Q: What does hybrid DFT (HSE06) give for Li<sub>2</sub>GaAlTe<sub>4</sub> (lithium gallium aluminum telluride) (I-4)?
A: The calculated energy gap is 2.5 eV.

Task: estimate the a photodiode's simulation (drift-diffusion from r2SCAN and HSE06, with an input set by hand) result for ScGaO<sub>3</sub> (scandium gallium oxide) (C2/m) (wavelength: 193, thickness: 2000, diameter: 50, bias: 3, gap: HSE06, bands: semilocal, electron mobility: 60) (remark: with an input set by hand).
Answer: photodiode 3 dB bandwidth 4.55 GHz, QE at 193 nm 100 %, bandwidth-efficiency product 4.55 GHz and saturation current density J<sub>sat</sub> 450.5 A/cm²

Task: estimate the DFT-PBEsol result for MgCuAs (magnesium copper arsenide) (P6<sub>3</sub>mc) (remark: doubtful: the gap is so narrow that the bands may be crossed or inverted).
Answer: calculated energy gap 0.0 eV

Task: estimate the DFT (r2SCAN) result for the Ni-Pt-Cu compound NiPt<sub>2</sub>Cu<sub>2</sub> (C2/m).
Answer: G-modulus 62.8 GPa, modulus of elasticity in tension 171 GPa, lateral contraction ratio ν 0.36, density ρ 14.7 g/cm^3, bulk modulus B 206 GPa and elastic anisotropy index Aᵁ 1.3

Task: estimate the DFT (r2SCAN) result for SrZn<sub>2</sub>Ge<sub>2</sub> (strontium zinc germanide) (I4/mmm).
Answer: R(450 nm) 57 %, R(550 nm) 51 %, R(633 nm) 53 % and R(650 nm) 53 %

Q: What does DFT (r2SCAN) give for Li<sub>9</sub>Ge<sub>4</sub> (lithium germanide) (Cmcm) (remark: metallic, and in good metals electrons carry most of the heat)?
A: The K/μ is 1.19, the speed of longitudinal sound waves is 5.11 km s⁻¹, the transverse wave speed c<sub>T</sub> is 3.22 km s⁻¹, the average speed of sound is 3.54 km s⁻¹, the Debye temperature θ<sub>D</sub> is 423 K and the κ<sub>min</sub> is 1.0 W/mK.

Q: What does MACE-MPA-0 (machine-learned potential) give for BeZnSn<sub>2</sub>As<sub>4</sub> (beryllium zinc tin arsenide) (I-4)?
A: The volume per atom is 24 Å³/atom.

Q: What does DFT (r2SCAN) give for BiGaZrO<sub>5</sub> (bismuth gallium zirconium oxide) (C2/c)?
A: The bismuth 6s occupation number per atom is 1.8, the centroid of the occupied Bi 6s PDOS (E<sub>VBM</sub> = 0) is -8.42 eV, the bismuth 6p occupation number per atom is 1.2, the centroid of the occupied Bi 6p PDOS (E<sub>VBM</sub> = 0) is -3.54 eV, the gallium 4s occupation number per atom is 0.5 and the centroid of the occupied Ga 4s PDOS (E<sub>VBM</sub> = 0) is -5.51 eV.

Task: estimate the r2SCAN with HSE06 band edges result for Cu deposited on In<sub>2</sub>AsP(001) (remark: this method failed a lab check: a barrier's change between two contacts on one III–V crystal; this method failed a lab check: a barrier's change between two nitrides or other such compounds on Si or Ge).
Answer: p-type SBH 0.70 eV

Q: What does r2SCAN+rVV10 with HSE06 band edges give for RhF<sub>3</sub>(10-14)/GaAs(110)?
A: The valence band offset E<sub>v</sub>(film) − E<sub>v</sub>(substrate) is -1.21 eV and the conduction band offset E<sub>c</sub>(film) − E<sub>c</sub>(substrate) is 0.688 eV.

Q: What does r2SCAN+rVV10 give for C<sub>18</sub>H<sub>20</sub>Cu<sub>2</sub>I<sub>2</sub>N<sub>2</sub>O<sub>4</sub>S<sub>2</sub> (P-1)?
A: The average QTAIM charge of I is -0.44 e.

Q: What does DFT (r2SCAN) give for the (31-1) surface plane of barium erbium ruthenium oxide Ba4ErRu3O12 (Cm) (terminated by half a layer of O over Ba4ErRu3O4, from the bulk band edges) (remark: 4f levels left out)?
A: The surface ionization potential (IP) is 4.9 eV.